Calculated properties

red bronze Mo3KO9 (C2/m) was studied in rev-vdW-DF2, where its unit cell volume (Z = 4) equals 710.3 Å³ and its volume per atom equals 13.66 Å³.
Au3Y4Sb (I4/mmm) was studied in LDA, where its unit cell volume equals 361.6 Å³ and its number of atoms in the cell equals 16.